Calculated properties

compound	symmetry	theory	logarithmic average phonon frequency ω_log [meV]	λ_L (clean limit) [nm]	ξ_clean [nm]	superconducting gap variation over the Fermi surface [%]	λ⟨ω²⟩ [meV²]
V2RuN	P6_3/mmc	GGA-PBEsol	27.3	51	350	41	527